Computed values

r2SCAN+rVV10 run on GaPO4 (01−12)–Co (0001) interface finished: equilibrium interface separation d_eq = 1.35 Å
PBEsol run on Bi2Sc2Sr2S in I4/mmm (remark: without LO-TO splitting) finished: highest Γ-point phonon frequency = 452 1/cm
r2SCAN run on PdRh5Mg2B2 in P4/mbm finished: number of electrons in occupied 4d states per Rh atom = 8.4, Rh 4d-band center vs. E_F (occupied states) = -2.71 eV, number of electrons in occupied 4d states per Pd atom = 9.2, Pd 4d-band center vs. E_F (occupied states) = -2.90 eV, number of electrons in occupied 2p states per B atom = 2.4, B 2p-band center vs. E_F (occupied states) = -4.63 eV
r2SCAN+rVV10 run on Na (111) [Im-3m]/TaO2 (101) [P4_2/mnm], fit 3 finished: interfacial work of separation = 1.01 J m-2, d_min (film–substrate) = 2.28 Å, CPD = -0.800 eV